Simulation summary

r2SCAN meta-GGA predicts that HoMn6Sn6 [P6/mmm] has a ⟨V_Bader⟩(Ho) of 17.3 Å³, a ⟨V_Bader⟩(Mn) of 14.3 Å³ and a ⟨V_Bader⟩(Sn) of 24.5 Å³.
r²SCAN+U predicts that Bi2CuO3(SO4) [C2/c] has a formation energy from the elements of -1.45 eV per atom.